Calculated properties

Pt5PdCo4Ni2 [No. 44] / EAM (force field) / unit cell volume 307.8 Å³ / number of formula units Z 2
ordered Mg2PtSn0.5Ge0.5 [No. 187] / r²SCAN / unit cell volume (8 atoms) 149.0 Å³
Ti3Mo5 [No. 123] / PBEsol / unit cell volume 122.4 Å³ / number of atoms in the cell 8
HfAlN [P4/nmm] / r²SCAN / volume of the conventional unit cell 79.56 Å³ / number of formula units Z 2
WNbAlC [No. 187] / r²SCAN / cell volume 110.6 Å³ / number of atoms in the cell 8
HfWC2 [No. 123] / PBE / cell volume V (4 atoms) 45.39 Å³
Zr2TiAg [No. 123] / MS1 / conventional cell volume 80.16 Å³ / number of formula units Z 1
PbSb2O6-type SrSb2O6 / PBE / volume of the unit cell (Z = 1) 135.6 Å³ / volume per atom 15.07 Å³